Within rev-vdW-DF2, trigonal germanium monotelluride (GeTe) (space group P3m1, trigonal) is found to have a magnetic moment of 0.00 μB per formula unit.